Computed values

crystal & space group & functional & result \\
\hline
TaNbW₂C₃ (tantalum niobium tungsten carbide) & R3m & DFT-PBEsol & unit cell volume (hexagonal axes, Z = 3) 244.4 Å³ \\
K2PtCl6-type Rb₂TiCl₆ & - & r²SCAN+rVV10 & volume of the conventional unit cell (Z = 4) 955.1 Å³; volume per atom 26.53 Å³ \\
InSeS & P21/c & DFT (LDA) & volume of the unit cell 296.9 Å³; number of atoms in the cell 12 \\
SrAcFeTaO₆ & Pc & r²SCAN+U & cell volume (20 atoms) 266.2 Å³; volume per atom 13.31 Å³ \\
Ga₆GeTe₁₀ & C2 & r²SCAN+rVV10 & unit cell volume (Z = 4) 2120 Å³ \\
In3PAs2 & P-3m1 & hybrid DFT (HSE06) & unit cell volume (Z = 1) 132.2 Å³ \\
chalcopyrite MgSiN₂ & - & r²SCAN+rVV10 & cell volume V 168.3 Å³; number of formula units Z 4 \\
K2NaP & F-43m & PET-OMat-S (machine-learned potential) & unit cell volume 448.9 Å³; number of atoms in the cell 16 \\
Mo2Ti3Mn & R-3m & SevenNet-l3i5 (machine-learned potential) & unit cell volume (hexagonal axes) 277.3 Å³; number of formula units Z 3; volume per atom 15.40 Å³ \\
Al₅Ga₃Sb₄As₄ & Cm & SevenNet-l3i5+D3(BJ) (machine-learned potential) & volume of the conventional unit cell (32 atoms) 839.9 Å³; volume per atom 26.25 Å³ \\
BaCdSn₂ intermetallic & Amm2 & PET-MAD-S 1.6 (machine-learned potential) & volume of the unit cell 275.4 Å³; number of formula units Z 2; volume per atom 34.43 Å³ \\
Cu₃Co₅O₈ (copper cobalt oxide) & C2/m & PBE+U & cell volume (32 atoms) 324.2 Å³ \\
InAl₂P₃ (indium aluminum phosphide) & I4̄m2 & PET-OMAD-S (machine-learned potential) & cell volume 263.7 Å³; number of atoms in the cell 12 \\
Mg₃CdS₄ (magnesium cadmium sulfide) & P4̄m2 & DFT-PBEsol & unit cell volume (8 atoms) 184.3 Å³ \\
KHBPO₅ & P1 & DFT (r2SCAN) & cell volume V (9 atoms) 101.0 Å³; volume per atom 11.22 Å³ \\
LiNa2AgO2 & C2/c & DFT-PBE & cell volume (Z = 4) 367.0 Å³ \\
ZrTi3O8 & P2 & GFN1-xTB (tight binding) & unit cell volume 116.8 Å³; number of atoms in the cell 12; volume per atom 9.733 Å³ \\
TiPt₂Se₅Te & Cm & SCAN+rVV10 & unit cell volume 420.7 Å³; number of formula units Z 2; volume per atom 23.37 Å³ \\
BaSrTh₂O₆ (barium strontium thorium oxide) & R3 & DFT (r2SCAN) & volume of the conventional unit cell (hexagonal axes) 537.6 Å³; number of formula units Z 3 \\
ScZr₃BN₃ & Pm3̄m & DFT (r2SCAN) & conventional cell volume 99.92 Å³; number of formula units Z 1 \\
NaLaZr₂O₆ (sodium lanthanum zirconium oxide) & Imm2 & SevenNet-0 (machine-learned potential) & unit cell volume (Z = 2) 278.7 Å³ \\
CsTh₂I₅ (cesium thorium iodide) & Pbcm & r²SCAN+rVV10 & cell volume (Z = 4) 1295 Å³; volume per atom 40.47 Å³ \\
Ti₂SiC & P4/mmm & DFT (LDA) & unit cell volume (4 atoms) 50.17 Å³ \\
hcp Fe & P63/mmc & DFT-PBE & volume of the unit cell 20.36 Å³; number of atoms in the cell 2 \\